Q: What does GFN1-xTB (tight binding) give for monoclinic Al<sub>3</sub>Ga<sub>2</sub>NP<sub>4</sub> in Cm?
A: The cell volume is 394.4 Å³ and the number of atoms in the cell is 20.

Q: What does SevenNet-l3i5 (machine-learned potential) give for tetragonal chromium nitride (CrN) in I4/mmm?
A: The volume of the conventional unit cell is 35.92 Å³, the number of atoms in the cell is 4 and the volume per atom is 8.981 Å³.

Task: estimate the PBEsol+D3 result for AlGaAs2 in Pmc21.
Answer: volume of the conventional unit cell 182.3 Å³ and number of atoms in the cell 8

Q: What does MACE-MPA-0 (machine-learned potential) give for KRb3Sr4Bi4 in I4mm?
A: The cell volume V is 1112 Å³ and the number of formula units Z is 2.

Q: What does SCAN give for cubic PaYO<sub>4</sub> in Fd-3m?
A: The cell volume V is 1241 Å³, the number of atoms in the cell is 96 and the volume per atom is 12.93 Å³.

Task: estimate the r²SCAN result for cubic Be<sub>13</sub>Lu in Fm-3c.
Answer: volume of the conventional unit cell (Z = 8) 1029 Å³ and volume per atom 9.190 Å³

Q: What does rVV10 give for AgAsSe2 in R-3m?
A: The unit cell volume (hexagonal axes) is 271.1 Å³ and the number of formula units Z is 3.

Task: estimate the r2SCAN+D3(BJ) result for monoclinic C<sub>5</sub>FeO<sub>5</sub> in C2/c.
Answer: volume of the conventional unit cell 661.7 Å³ and number of formula units Z 4